Computed values

Al11FeY (No. 12)
functional: r2SCAN meta-GGA
modulus of rigidity: 47.4 GPa
tensile modulus: 121 GPa
Poisson's ratio: 0.28
theoretical density: 3.44 g/cc
bulk modulus: 89.7 GPa
A^U: 0.39

NbZrCN (No. 123)
functional: DFT (PBEsol)
density of states N(E) averaged over approximately EF ± 0.2 eV: 0.359 states/eV per atom
mean carrier speed at the Fermi energy: 7.824 10⁵ m/s
polycrystalline shear modulus in the Voigt-Reuss-Hill approximation: 186.3 GPa
Hill-averaged Young's modulus: 460.2 GPa
stiffness matrix element C11: 546.0 GPa
stiffness matrix element C12: 239.3 GPa